First-principles data

## monoclinic Zr₁₂SnTa₂W₂O₃₆ (space group No. 5)
r2SCAN results
volume of the unit cell (106 atoms): 1325 Å³

## trigonal Hf₂ZrS₆ (space group No. 162)
PET-OMAD-S+D3(BJ) (machine-learned potential) results
unit-cell volume: 182.8 Å³
number of atoms in the cell: 9

## cubic Sb (space group No. 229)
PBEsol results
cell volume V (2 atoms): 51.82 Å³
volume per atom: 25.91 Å³

## orthorhombic SrGa₂Al₄ (space group No. 65)
LDA results
volume of the unit cell (14 atoms): 267.5 Å³
volume per atom: 19.11 Å³

## NiAs-type AlAs (space group P63/mmc)
r2SCAN results
cell volume: 72.28 Å³
number of formula units Z: 2
volume per atom: 18.07 Å³

## rhombohedral AgInF₆ (space group No. 148)
r2SCAN results
cell volume V (hexagonal axes, Z = 3): 333.1 Å³
volume per atom: 13.88 Å³

## CsCl-type MgPd (space group No. 221)
PBE results
cell volume: 32.39 Å³
number of formula units Z: 1

## Si2GeSn (space group R3m)
PET-MAD-S 1.6 (machine-learned potential) results
volume of the conventional unit cell (hexagonal axes, 12 atoms): 289.7 Å³

## orthorhombic MgCdInBi (space group No. 47)
HSE06 results
unit cell volume: 102.7 Å³
number of atoms in the cell: 4
volume per atom: 25.68 Å³

## trigonal YAgSe₂ (space group No. 164)
PBEsol results
conventional cell volume: 91.62 Å³
number of formula units Z: 1

## tetragonal KLiH₂O₂ (space group No. 115)
MACE-MPA-0 (machine-learned potential) results
remark: doubtful: it relaxed to a cell whose proportions differ from the given one's by over 8%
unit cell volume (6 atoms): 82.72 Å³

## rhombohedral Mg₃Cu₂Se₅ (space group No. 166)
SOGGA results
unit cell volume (hexagonal axes, 30 atoms): 553.4 Å³

## cubic Cs₂AgBiBr₆ (space group No. 225)
PET-MAD-S 1.6 (machine-learned potential) results
cell volume: 1456 Å³
number of atoms in the cell: 40
volume per atom: 36.41 Å³

## monoclinic Sc₄In₃N₇ (space group No. 12)
r2SCAN+D3(BJ) results
unit-cell volume: 330.0 Å³
number of formula units Z: 2

## wurtzite MgSe (space group No. 186)
r2SCAN results
unit-cell volume: 104.8 Å³
number of atoms in the cell: 4
volume per atom: 26.19 Å³

## orthorhombic Nb₂WRuO₈ (space group No. 35)
PBE results
unit cell volume (Z = 2): 276.4 Å³